r²SCAN gives ordered GaP0.6Sb0.4 [Imm2] (on the lattice of In5P3Sb2) a mean distance to the nearest neighbour of 2.570 Å and a mean distance from the Ga site to its 4 nearest neighbours of 2.671 Å.